Calculated properties

When KCr3O6 [#10] is calculated with r2SCAN+U, the unit cell volume is 255.8 Å³ and the number of formula units Z is 2.
We ran PET-OMAD-S (machine-learned potential) on KLaZrNbO6 [F-43m] and found that its unit cell volume (Z = 4) is 541.3 Å³.
We ran PBE+D3(BJ) on ZrMoTeO8 [P3m1] and found that its unit cell volume is 185.3 Å³ and its number of formula units Z is 1.
We ran PET-OMat-S (machine-learned potential) on EuMn2P2 [#164] and found that its unit cell volume is 86.53 Å³ and its number of atoms in the cell is 5.